We ran DFT-PBE on Si$_{3}$C (P-4m2, tetragonal) and found that its cell volume V (4 atoms) is 59.44 Å³ and its volume per atom is 14.86 Å³.